DFT results

Crystal, Space group, Theory, Result
(NH4)2CrF5·6H2O, P-3c1, r2SCAN+U+rVV10, bulk modulus 29 GPa
monoclinic Eu2 H10 Mg3, "C2/m, no. 12", r²SCAN, effective density of valence states at 300 K 2.2e+20 per cm³; distance to the next valence band of its spin 0.00 eV; distance to the valence top of the other spin 2.49 eV
monoclinic Hf1 O1 S2 Zn1, "Cc, no. 9", LDA, bulk modulus 129 GPa
TlZnInCl6, P312, r2SCAN+rVV10, electron density of states mass 2.9 m_e; effective density of conduction states at 300 K 1.2e+20 per cm³; distance to the next conduction band 0.91 eV; hole mass 0.83 m_e; hole density of states mass 1.4 m_e; effective density of valence states at 300 K 4e+19 per cm³